First-principles data

According to GGA-PBEsol, triclinic CuAg3C4N4S4 (P1, no. 1) has a volume of the unit cell of 270.1 Å³ and a number of atoms in the cell of 16.